{"compound": "monoclinic C₆N₆S₃", "space_group": "P2₁", "method": "MACE-MPA-0+D3(BJ) (machine-learned potential)", "remark": "doubtful: it relaxed to a cell whose proportions differ from the given one's by over 8%", "unit cell volume (30 atoms) [Å³]": 488.8}
{"compound": "orthorhombic MnZn₆", "space_group": "Cmmm", "method": "MACE-MPA-0 (machine-learned potential)", "volume of the unit cell (Z = 2) [Å³]": 218.7, "volume per atom [Å³]": 15.62}